Simulation summary

## monoclinic HfSSe₅Zr₂ in Cm
HSE06+D3 results
volume of the unit cell (18 atoms): 456.7 Å³

## tetragonal Cu₂LiNi in P4/mmm
DFT-LDA results
volume of the unit cell: 42.09 Å³
number of atoms in the cell: 4
volume per atom: 10.52 Å³

## trigonal Mg₃S₅SeZn₃ in P3m1
PET-OMAD-S (machine-learned potential) results
volume of the unit cell: 256.8 Å³
number of atoms in the cell: 12

## monoclinic AgCsRbSb in P2₁/m
SCAN+rVV10 results
volume of the unit cell (8 atoms): 311.1 Å³